Computed values

Formula & Space group & Functional & Result \\
\hline
LaCu2Sb2 & Cmcm & DFT-r2SCAN & ε″ (interband, 0.5 eV) 45; ε″ (interband, 0.75 eV) 31; ε″ (interband, 1 eV) 20; ε″ (interband, 1.25 eV) 16; ε″ (interband, 1.5 eV) 14; ε″ (interband, 2 eV) 16 \\
Y6Ni2Rh & No. 71 & DFT-r2SCAN & ε″ (interband, 3 eV) 12; ε″ (interband, 5 eV) 5.3 \\
PdGe3Te4 & No. 44 & r2SCAN+rVV10 & ε″ (interband, 3 eV) 13; ε″ (interband, 5 eV) 3.4 \\
LaPt2Al3 & P6/mmm & DFT-r2SCAN & ε″ (interband, 0.5 eV) 41; ε″ (interband, 0.75 eV) 17; ε″ (interband, 1 eV) 17; ε″ (interband, 1.25 eV) 17; ε″ (interband, 1.5 eV) 15; ε″ (interband, 2 eV) 13 \\
SrAg6Zn6 & No. 71 & DFT-r2SCAN & ε″ (interband, 3 eV) 5.9; ε″ (interband, 5 eV) 4.4 \\
ThAu2 & No. 191 & DFT-r2SCAN & ε″ (interband, 3 eV) 9.7; ε″ (interband, 5 eV) 7.0 \\
Au4GaAl & P21/c & DFT-r2SCAN & ε″ (interband, 3 eV) 9.4; ε″ (interband, 5 eV) 4.8 \\
SrCaNi4Si2 & No. 187 & DFT-r2SCAN & ε″ (interband, 0.5 eV) 13; ε″ (interband, 0.75 eV) 5.8; ε″ (interband, 1 eV) 4.9; ε″ (interband, 1.25 eV) 9.6; ε″ (interband, 1.5 eV) 14; ε″ (interband, 2 eV) 9.5 \\
Ag5Au5Al2 & No. 12 & DFT-r2SCAN & ε″ (interband, 0.5 eV) 123; ε″ (interband, 0.75 eV) 60; ε″ (interband, 1 eV) 37; ε″ (interband, 1.25 eV) 21; ε″ (interband, 1.5 eV) 13; ε″ (interband, 2 eV) 8.3 \\
Ag12ZnSn3 & P4/mmm & DFT-r2SCAN & ε″ (interband, 3 eV) 8.5; ε″ (interband, 5 eV) 4.2 \\
Fe6GaGe & P4/mmm & DFT-r2SCAN & ε″ (interband, 3 eV) 13; ε″ (interband, 5 eV) 8.0 \\
NbSn5 & No. 51 & DFT-r2SCAN & ε″ (interband, 0.5 eV) 52; ε″ (interband, 0.75 eV) 41; ε″ (interband, 1 eV) 46; ε″ (interband, 1.25 eV) 47; ε″ (interband, 1.5 eV) 50; ε″ (interband, 2 eV) 41 \\
ScGa & No. 221 & DFT-r2SCAN & ε″ (interband, 3 eV) 16; ε″ (interband, 5 eV) 9.0 \\
SrAuGa & No. 187 & DFT-r2SCAN & ε″ (interband, 3 eV) 2.7; ε″ (interband, 5 eV) 5.7 \\
TaV4Mo5 & No. 123 & DFT-r2SCAN & ε″ (interband, 3 eV) 23; ε″ (interband, 5 eV) 15 \\
Ba3Ag2Sn4 & No. 12 & DFT-r2SCAN & ε″ (interband, 0.5 eV) 16; ε″ (interband, 0.75 eV) 19; ε″ (interband, 1 eV) 13; ε″ (interband, 1.25 eV) 13; ε″ (interband, 1.5 eV) 15; ε″ (interband, 2 eV) 13 \\